Computed values

DFT (LDA) gives Sr2IrPtSi2 (space group P-4m2) a mean density of states in a window of roughly ±0.4 eV centred on EF of 0.427 states/eV per atom.
hybrid DFT (HSE06) predicts that Au at the Ru position in B2 RuSi (on 1 of 16 sublattice sites) has a mean density of states in a window of roughly ±0.4 eV centred on EF of 0.220 states/eV per atom.
DFT-PBEsol predicts that a neutral vacancy on the Sr sublattice in SrMoF6 (space group Fm-3m) (32-atom supercell) (remark: doubtful: the average over energy may be far from the value at the Fermi level itself, and can even change the other way) has a mean density of states in a window of roughly ±0.4 eV centred on EF of 0.444 states/eV per atom.
r2SCAN+SOC gives S at the Te position (8-fold site) in Ni6GeTe2 (space group I4mm) (on 1 of 8 sublattice sites) a mean density of states in a window of roughly ±0.4 eV centred on EF of 0.628 states/eV per atom.
DFT (r2SCAN) predicts that Sn2C9Si5 (space group R3m) (remark: doubtful) has a mean density of states in a window of roughly ±0.4 eV centred on EF of 0.122 states/eV per atom.
vdW-DF2 predicts that Al at the Ni position in Ni2Si3 (space group P6_3/mmc) (on 1 of 12 sublattice sites) has a mean density of states in a window of roughly ±0.4 eV centred on EF of 0.280 states/eV per atom.
hybrid DFT (HSE06) predicts that a neutral Se-on-Sn antisite defect in HgSnSe (space group Cmme) (24-atom supercell) (remark: doubtful: the cell's symmetry or starting geometry may have kept it from a lower structure) has a mean density of states in a window of roughly ±0.4 eV centred on EF of 0.177 states/eV per atom.
r2SCAN+rVV10 gives HfSe3 (space group P21/m) a mean density of states in a window of roughly ±0.4 eV centred on EF of 0.049 states/eV per atom.
MS2 gives TaPd3 (space group Pmmn) a mean density of states in a window of roughly ±0.4 eV centred on EF of 0.519 states/eV per atom.
SOGGA gives CoNiSi2 (space group Pmn21) (2 + 2 superlattice) a mean density of states in a window of roughly ±0.4 eV centred on EF of 0.417 states/eV per atom.
HISS predicts that Sc4CuAuZnAl (space group R3m) (superlattice, 1/1 stacking) has a mean density of states in a window of roughly ±0.4 eV centred on EF of 0.463 states/eV per atom.
AM05 predicts that Al at the Pt position in LaPtAs (space group P6_3/mmc) (on 1 of 8 sublattice sites) has a mean density of states in a window of roughly ±0.4 eV centred on EF of 0.514 states/eV per atom.
HSEsol gives Hf2VC3 (space group P-3m1) a mean density of states in a window of roughly ±0.4 eV centred on EF of 0.245 states/eV per atom.
DFT (r2SCAN) gives CaSn2BiSb (space group P21/m) a mean density of states in a window of roughly ±0.4 eV centred on EF of 0.401 states/eV per atom.
r2SCAN+SOC gives a neutral vacancy on the Ga sublattice (5-fold site) in Ba2AuGa3Ge4 (space group P-4m2) (30-atom supercell) a mean density of states in a window of roughly ±0.4 eV centred on EF of 0.353 states/eV per atom.
hybrid DFT (HSE06) gives Ba3LaO4 (space group C2/m) a mean density of states in a window of roughly ±0.4 eV centred on EF of 0.207 states/eV per atom.
r2SCAN+SOC predicts that U2Pt2Sn (space group P4/mbm) has a mean density of states in a window of roughly ±0.4 eV centred on EF of 1.299 states/eV per atom, a maximum site-projected spin moment of 2.055 μ_B and a maximum absolute local orbital moment of 1.398 μ_B.
DFT-PBEsol predicts that Y8SbAs3Te4 (space group R-3m) has a mean density of states in a window of roughly ±0.4 eV centred on EF of 0.365 states/eV per atom.
DFT (r2SCAN) gives La3CoAl3Sn2 (space group P31m) (remark: doubtful: the average over energy may be far from the value at the Fermi level itself, and can even change the other way) a mean density of states in a window of roughly ±0.4 eV centred on EF of 0.494 states/eV per atom.
HISS predicts that Sc4TiVNi6 (space group C2/m) has a mean density of states in a window of roughly ±0.4 eV centred on EF of 0.404 states/eV per atom.
hybrid DFT (HSE06) predicts that the neutral Li interstitial in Ag2CuInS4 (space group I-4) (32-atom supercell) has a mean density of states in a window of roughly ±0.4 eV centred on EF of 0.506 states/eV per atom.
r2SCAN+rVV10 predicts that WCr5 (space group Cmmm) has a mean density of states in a window of roughly ±0.4 eV centred on EF of 0.652 states/eV per atom.
HISS predicts that a neutral Pd vacancy in Sc2PdZn5 (space group P21/m) (32-atom cell) has a mean density of states in a window of roughly ±0.4 eV centred on EF of 0.324 states/eV per atom.
WC gives NbWMo2Si8 (space group I4/mmm) a mean density of states in a window of roughly ±0.4 eV centred on EF of 0.232 states/eV per atom.